Calculations on scheelite-type hafnium(IV) silicate (I4_1/a) with r2SCAN yield a net moment of 0.0 μB/atom.
With r²SCAN+rVV10, we obtain for SnSO4 (C2/c) a net moment of 0.0 μB/atom.
Calculations on ZnPtPd (Pnma) with PBE yield a net moment of 0.0 μB/atom.
Calculations on C11b Al2Fe with r2SCAN yield a net moment of 0.0 μB/atom.
Calculations on ZnPt2Zr (Fm-3m) with r2SCAN yield a net moment of 0.0 μB/atom.
Calculations on calcium indium oxide (CaIn2O4) (R-3m) with r2SCAN yield a net moment of 0.0 μB/atom.
With r²SCAN+rVV10, we obtain for Hf5Ge3B (P6_3/mcm) a net moment of 0.0 μB/atom.
Calculations on K3AlSb2 (Ibam) with r²SCAN+rVV10 yield a net moment of 0.0 μB/atom.